Q: What does SevenNet-l3i5 (machine-learned potential) give for Sc₂NiB₄ in Ibam, #72?
A: The lowest optical phonon at the zone centre (negative if imaginary) is 120.9 cm⁻¹.